HfZrO4 (space group P21/m) by PBEsol => cell volume (12 atoms) 131.3 Å³
Bi3K3O8 (space group P-3) by r²SCAN+D3 => volume of the conventional unit cell (14 atoms) 255.5 Å³
CoFe2Mn6 (space group P2_1/m) by r²SCAN => cell volume V (Z = 2) 234.2 Å³
MoRb3HO4 (space group I4/mcm) by r²SCAN => conventional cell volume 743.4 Å³, number of formula units Z 4
Be3HgS3Se (space group R3m) by LDA => unit cell volume (hexagonal axes) 402.8 Å³, number of formula units Z 3, volume per atom 16.79 Å³
SbTe3 (space group C2) by r²SCAN+rVV10 => unit cell volume (Z = 40) 5269 Å³
Cu2SnS3 (space group Cc) by OFR2 => cell volume (Z = 4) 473.4 Å³
RhPtScMg (space group F-43m) by LDA => volume of the unit cell (Z = 4) 245.6 Å³